DFT results

crystal  space group  case  functional  result
Y$_2$CaTe$_3$  Immm  -  DFT (PBEsol)  electronic density of states near the Fermi level (within about 0.2 eV) 0.448 states/eV per atom
PdPtSi$_2$  P2$_1$/m  +3.6% (010) biaxial strain  DFT (PBEsol)  electronic density of states near the Fermi level (within about 0.2 eV) 0.273 states/eV per atom; total energy per atom referenced to zero strain 20.85 meV/atom; ⟨σ$_∥$⟩ (tension positive) 5.754 GPa